{"formula": "Ca2MnRh3Ge4", "sg": "P-4m2, No. 115", "xc": "r2SCAN", "shortest Rh–Ge distance [Å]": 2.46, "shortest Mn–Ge distance [Å]": 2.52, "shortest Ca–Ge distance [Å]": 3.18}
{"formula": "C24H30Co2N4O16", "sg": "P-1", "xc": "r2SCAN+rVV10", "shortest H–O distance [Å]": 0.98, "shortest H–C distance [Å]": 1.08, "shortest C–O distance [Å]": 1.24, "shortest N–C distance [Å]": 1.34, "shortest C–C bond length [Å]": 1.38, "shortest Co–O distance [Å]": 2.05}
{"formula": "V3Cr3Mn2", "sg": "Pmmm, No. 47", "xc": "r2SCAN", "shortest Cr–Cr bond length [Å]": 2.56, "shortest V–Cr distance [Å]": 2.56, "shortest V–Mn distance [Å]": 2.56}
{"formula": "PdAu2Zn3", "sg": "P4/mmm, No. 123", "xc": "r2SCAN", "shortest Pd–Zn distance [Å]": 2.62, "shortest Au–Zn distance [Å]": 2.73}
{"formula": "CaLa2O4", "sg": "Fd-3m", "xc": "r2SCAN", "shortest Ca–O distance [Å]": 2.37, "shortest La–O distance [Å]": 2.44}
{"formula": "Sc4CSe2S", "sg": "P2/m, No. 10", "xc": "r2SCAN", "shortest Sc–C distance [Å]": 2.31, "shortest Sc–S distance [Å]": 2.56, "shortest Sc–Se distance [Å]": 2.67}
{"formula": "La4Te7", "sg": "P-42m, No. 111", "xc": "r2SCAN+rVV10", "shortest Te–Te bond length [Å]": 3.17, "shortest La–Te distance [Å]": 3.28}
{"formula": "TbDyO2(CN2)", "sg": "P3m1, No. 156", "xc": "r2SCAN", "shortest C–N distance [Å]": 1.23, "shortest Dy–O distance [Å]": 2.23, "shortest Tb–O distance [Å]": 2.24}